Computed values

| formula | symmetry | theory | result |
|---|---|---|---|
| K8SnSi3O12 | Pm | SevenNet-0+D3(BJ) (machine-learned potential) | cell volume 358.5 Å³; number of atoms in the cell 24 |
| Ir4P4Te3S | R3 | r2SCAN+D3(BJ) | cell volume (hexagonal axes) 633.2 Å³; number of formula units Z 3; volume per atom 17.59 Å³ |
| Cu2GaAlSeS3 | P1 | PET-OMat-S (machine-learned potential) | cell volume (8 atoms) 157.6 Å³ |
| BaCa4Te5 | R-3m | r2SCAN+rVV10 | cell volume (hexagonal axes) 1024 Å³; number of formula units Z 3; volume per atom 34.14 Å³ |
| rock-salt CdTe | Fm-3m | DFT (PBE) | cell volume (Z = 4) 231.8 Å³; volume per atom 28.98 Å³ |
| V2TaNbO8 | Immm | DFT (PBEsol) | cell volume (24 atoms) 259.5 Å³ |
| Na2MgSe2 | P21/c | r2SCAN+rVV10 | cell volume (Z = 4) 484.8 Å³; volume per atom 24.24 Å³ |
| W2MoTeO12 | P1 | DFT (PBE) | cell volume 220.3 Å³; number of atoms in the cell 16 |
| PSiF7 | P-1 | r2SCAN+rVV10 | cell volume (Z = 2) 245.5 Å³ |
| Sc3N2 | C2/m | PET-OMat-S (machine-learned potential) | cell volume (Z = 2) 142.7 Å³; volume per atom 14.27 Å³ |
| V5Zn2Al | I4/mmm | PET-MAD-S 1.6 (machine-learned potential) | cell volume 216.4 Å³; number of atoms in the cell 16 |
| SnGe3Te4 | Pmmm | MACE-MPA-0 (machine-learned potential) | cell volume 227.6 Å³; number of formula units Z 1 |
| DyIrSn | P-62m | r2SCAN meta-GGA | cell volume (9 atoms) 188.7 Å³ |
| Mn3PtC | P4/mmm | r2SCAN meta-GGA | cell volume 63.45 Å³; number of formula units Z 1 |
| MgNb2O6 | Pbcn | DFT (PBEsol) | cell volume (Z = 4) 406.8 Å³; volume per atom 11.30 Å³ |
| Y2HfO5 | Cmcm | HSE06+D3 | cell volume 484.8 Å³; number of formula units Z 4 |
| Ba4SbBr5 | C2/m | DFT (PBEsol) | cell volume (Z = 2) 777.5 Å³ |
| L10 AuCu | - | DFT (PBEsol) | cell volume 28.43 Å³; number of atoms in the cell 2; volume per atom 14.21 Å³ |
| Hf2NiGa | P4/mmm | r2SCAN+rVV10 | cell volume 66.49 Å³; number of formula units Z 1 |
| AuCuSn | P4/nmm | DFT (PBEsol) | cell volume (6 atoms) 107.1 Å³ |
| Sr5V3O13 | P-6 | HSEsol | cell volume (42 atoms) 635.9 Å³ |
| NdNiGe | P4/nmm | r2SCAN meta-GGA | cell volume (Z = 2) 119.3 Å³; volume per atom 19.88 Å³ |
| Si3MoRu2 | P4/mmm | SevenNet-0 (machine-learned potential) | cell volume (Z = 1) 77.84 Å³ |
| Na2TeO4 | P2/c | DFT (PBE) | cell volume 223.3 Å³; number of formula units Z 2 |